manganous fluoride [Pbcn]
functional: r2SCAN+U
Neel temperature: 60 K
mean field temperature: 78 K
Curie Weiss temperature: -68 K
magnon bandwidth: 8.6 meV
fastest magnon speed: 2.8 km/s
slowest magnon speed: 2.4 km/s
measured: MnF2 (body-centred tetragonal, P42/mnm): Curie-Weiss temperature = -82 K; MnF2 (phase not stated): Néel temperature = 67 K (tetragonal, uniaxial antiferromagnet)